Calculated properties

SevenNet-0+D3(BJ) (machine-learned potential) run on Nb2O8ScY (P2) finished: unit cell volume (Z = 1) = 147.9 Å³, volume per atom = 12.32 Å³
r2SCAN+SOC run on GeSn2Te3 (P-3m1) finished: unit cell volume = 182.4 Å³, number of atoms in the cell = 6